Computed values

With r²SCAN, we obtain for Sr3Zn2In (P4/mmm) a volume of the unit cell of 184.3 Å³, a number of formula units Z of 1 and a volume per atom of 30.72 Å³.
Calculations on NbHf₅C₆ (P3̄m1, no. 164) with r²SCAN yield a cell volume V (Z = 1) of 147.1 Å³.
Calculations on GdRhC2 (Amm2) with r²SCAN yield a volume of the unit cell of 109.2 Å³ and a number of atoms in the cell of 8.
Calculations on Ni₃PtGa₄ (R3, no. 146) with r²SCAN yield a unit cell volume (hexagonal axes) of 312.0 Å³, a number of atoms in the cell of 24 and a volume per atom of 13.00 Å³.
Calculations on Mg₂CdZn₃Te₆ (P3m1, no. 156) with PBEsol yield a cell volume (Z = 1) of 368.4 Å³.
With PET-OMAD-S (machine-learned potential), we obtain for ZrHfCN (R3m) a cell volume V (hexagonal axes, 12 atoms) of 144.4 Å³.
Calculations on Te₂O₃F₂ (P1̄, no. 2) with r2SCAN+D3(BJ) yield a unit cell volume of 201.3 Å³ and a number of atoms in the cell of 14.
With PBEsol, we obtain for La₄BiSbAsTe (P1̄, no. 2) a volume of the conventional unit cell (16 atoms) of 518.8 Å³ and a volume per atom of 32.42 Å³.
With SevenNet-l3i5 (machine-learned potential), we obtain for WPO₅ (Pnma, no. 62) a unit cell volume (Z = 4) of 414.9 Å³.
With SevenNet-l3i5+D3(BJ) (machine-learned potential), we obtain for YCd₂NbO₆ (R3, no. 146) a volume of the conventional unit cell (hexagonal axes, 30 atoms) of 404.5 Å³.
Calculations on Hg4RhNi (I4/mmm) with LDA yield a cell volume V (Z = 2) of 235.6 Å³.
With PBEsol, we obtain for Mg₃Pd₄Sb (C2/m, no. 12) a cell volume V (16 atoms) of 258.2 Å³.